Calculated properties

* MgMn2O4 in Cm: r2SCAN+U electron effective mass mn* (density of states) 2.9 m_e, NC (300 K) 1.2e+20 cm^-3, energy offset of the next same-spin conduction band 0.41 eV, effective mass of a hole (m*h) 2.4 m_e, hole DOS effective mass 3.5 m_e, effective DOS Nv (T = 300 K) 1.7e+20 cm^-3
* TlRu(PO₄)₂ in R-3: r2SCAN meta-GGA electron effective mass mn* (density of states) 6.3 m_e, NC (300 K) 3.9e+20 cm^-3, energy offset of the next same-spin conduction band 0.13 eV, effective mass of a hole (m*h) 2.6 m_e, hole DOS effective mass 3.7 m_e, effective DOS Nv (T = 300 K) 1.8e+20 cm^-3
* RbLiUCl₆ in P-31c: r2SCAN+U electron effective mass mn* (density of states) 17 m_e, NC (300 K) 1.8e+21 cm^-3, energy offset of the next same-spin conduction band 0.00 eV, opposite-spin CB edge relative to the overall CB minimum 0.92 eV, effective mass of a hole (m*h) 45 m_e, hole DOS effective mass 16 m_e
* Ca₃Sc₂(SeO₃)₆ in R-3c: r2SCAN meta-GGA electron effective mass mn* (density of states) 3.0 m_e, NC (300 K) 1.3e+20 cm^-3, spacing of the two lowest CBs 0.00 eV, effective mass of a hole (m*h) 21 m_e, hole DOS effective mass 13 m_e, effective DOS Nv (T = 300 K) 1.1e+21 cm^-3